First-principles data

## Na₂SrGeI₆ in R3, No. 146
PBEsol results
unit-cell volume (hexagonal axes): 1147 Å³
number of formula units Z: 3
volume per atom: 38.24 Å³

## BiCuBr₄ in I4₁/a, No. 88
r2SCAN results
unit cell volume (Z = 4): 661.7 Å³

## LaAg₂Si₂ in I4/mmm, No. 139
r2SCAN+SOC results
unit cell volume (Z = 2): 197.6 Å³

## ZrIrBi in F4̄3m, No. 216
r2SCAN results
cell volume (12 atoms): 267.5 Å³
volume per atom: 22.29 Å³

## Co₃AgCu₄ in Cm, No. 8
EAM (force field) results
unit cell volume: 198.8 Å³
number of atoms in the cell: 16

## W₂₄N₄₇F in C2, No. 5
r2SCANh results
unit cell volume (144 atoms): 2912 Å³

## La6Co13Sn in I4/mcm
r2SCAN results
unit-cell volume (80 atoms): 1522 Å³
volume per atom: 19.03 Å³

## FeIn₁₅P₁₆ in I4̄3m, No. 217
r2SCAN+rVV10 results
unit cell volume: 1604 Å³
number of atoms in the cell: 64
volume per atom: 25.07 Å³

## marcasite FeS2 in Pnnm
r2SCAN results
unit-cell volume (6 atoms): 80.84 Å³
volume per atom: 13.47 Å³

## Pb₆TeS₂Se₃ in Cm, No. 8
PET-OMAD-S (machine-learned potential) results
unit cell volume: 690.1 Å³
number of formula units Z: 2

## In₄Bi₃Sb in I4mm, No. 107
HSE06 results
volume of the conventional unit cell (16 atoms): 485.8 Å³

## NbW₃CN₃ in P3m1, No. 156
r2SCAN results
volume of the unit cell (Z = 1): 83.53 Å³
volume per atom: 10.44 Å³

## NaLi₃H₄Se₄ in P2, No. 3
PET-OMAD-S (machine-learned potential) results
unit cell volume: 228.1 Å³
number of formula units Z: 1

## Hf2SeSF4 in P4/mmm
rev-vdW-DF2 results
unit cell volume (Z = 2): 334.5 Å³

## RuIr in P4/mmm, No. 123
PBE results
unit cell volume: 28.27 Å³
number of formula units Z: 1

## LiV₂O₂F in P3̄m1, No. 164
r2SCAN+U results
unit-cell volume: 62.40 Å³
number of atoms in the cell: 6
volume per atom: 10.40 Å³